First-principles data

HSE06 gives BaMgO2 (barium magnesium oxide) [P4/nmm] a cell volume (8 atoms) of 120.1 Å³.
PBEsol gives CsGa7 intermetallic [R-3m] a unit cell volume (hexagonal axes) of 1083 Å³ and a number of atoms in the cell of 48.
MACE-MPA-0 (machine-learned potential) gives HfAuCu4 intermetallic [F-43m] a cell volume V of 334.7 Å³ and a number of formula units Z of 4.
LDA predicts that NiRu3Si8 (nickel ruthenium silicide) [Pm-3m] has a unit cell volume (Z = 1) of 169.7 Å³.
HSE06 predicts that B6O [R-3m] has a unit cell volume (hexagonal axes, 42 atoms) of 304.9 Å³ and a volume per atom of 7.260 Å³.
PBEsol gives ordered Cd0.25Hg0.75S0.25Te0.75 [R3m] a volume of the unit cell (hexagonal axes) of 769.6 Å³ and a number of atoms in the cell of 24.
HSE06 gives aluminium antimonide [P42/mnm] a conventional cell volume of 247.1 Å³ and a number of formula units Z of 4.
r2SCAN predicts that Al3Ga3WO12 (aluminum gallium tungsten oxide) [R3] has a cell volume V (hexagonal axes, 57 atoms) of 546.5 Å³.
r2SCAN+SOC gives HfGe (hafnium germanide) [Fm-3m] a cell volume of 158.5 Å³, a number of atoms in the cell of 8 and a volume per atom of 19.81 Å³.
PET-OMAD-S (machine-learned potential) predicts that TaNbN2 (tantalum niobium nitride) [P-6m2] has a cell volume V of 41.76 Å³ and a number of formula units Z of 1.
r2SCAN gives PuTiO3Cl [C2/m] a unit cell volume of 379.2 Å³ and a number of formula units Z of 4.
r2SCAN predicts that Tb3Co4Sn13 [Pm-3n] has a volume of the unit cell (Z = 2) of 856.0 Å³.
PBEsol predicts that Mn4CuO8 (manganese copper oxide) [C2/m] has a unit cell volume (Z = 2) of 276.3 Å³.
r2SCAN gives MgZr2Al intermetallic [P4/mmm] a conventional cell volume (4 atoms) of 81.78 Å³.
r2SCAN+U predicts that ZnPt3O6 [Cmmm] has a cell volume V (20 atoms) of 224.2 Å³ and a volume per atom of 11.21 Å³.
PBEsol gives infinite-layer SrCuO2 a unit-cell volume of 51.71 Å³ and a number of atoms in the cell of 4.